How well do first-principles methods describe hcp Ba (P63/mmc)?

Heat capacity at 300 K: calculated: PET-OMAD-S (machine-learned potential) 25.14 J/(K mol Ba); PBEsol 26.22 J/(K mol Ba) | experiment: 26.4 J/(mol K) (heat capacity, II, 298 K)